Calculated properties

Task: estimate the r²SCAN0 result for L12 In3Yb.
Answer: Debye temperature 219 K